First-principles data

- Cd4Se3S [Pmn21, #31]: G0W0 from r²SCAN (with r²SCAN's spin-orbit coupling added) calculated least direct gap by G0W0 with spin-orbit coupling 1.85 eV, calculated excess of the least direct gap over the band gap by G0W0 with spin-orbit coupling 0.00 eV